Simulation summary

According to r2SCAN, tetragonal Ca2ZrPt3Si4 [#115] has a unit cell volume (Z = 1) of 185.0 Å³. According to vdW-DF3-opt1, chalcopyrite MgSiP2 [#122] has a unit cell volume of 334.5 Å³, a number of formula units Z of 4 and a volume per atom of 20.91 Å³. According to MACE-MPA-0 (machine-learned potential), orthorhombic Hf2ZrC3 [#71] has a unit cell volume (Z = 2) of 153.5 Å³. According to r2SCAN+rVV10, tetragonal Cs4Br2ClF [#139] has a unit cell volume of 543.7 Å³ and a number of formula units Z of 2. According to r2SCAN, IrTa8Si16N32 [Amm2] has a unit cell volume (Z = 2) of 1285 Å³. According to PBEsol, Hf4TiN5 [I4/m] has a unit cell volume of 221.1 Å³ and a number of atoms in the cell of 20. At the PBE level, hexagonal CaNi4Si [#191] shows a unit cell volume of 166.9 Å³ and a number of formula units Z of 2. At the PET-OMat-S (machine-learned potential) level, tetragonal HfZrV4H8 [#82] shows a unit cell volume of 232.1 Å³ and a number of formula units Z of 2. At the PBEsol level, Y2Mn4Sn3Si [Amm2] (remark: not the ground state) shows a unit cell volume of 372.1 Å³ and a number of formula units Z of 2. According to rev-vdW-DF2, monoclinic GaS [#12] has a unit cell volume of 174.7 Å³ and a number of formula units Z of 4. According to PET-OMAD-S (machine-learned potential), RuGe [Pm-3m] has a unit cell volume of 26.91 Å³ and a number of atoms in the cell of 2. According to r2SCAN+D3(BJ), rhombohedral CdSb2S4 [#166] has a unit cell volume (hexagonal axes) of 483.4 Å³ and a number of formula units Z of 3.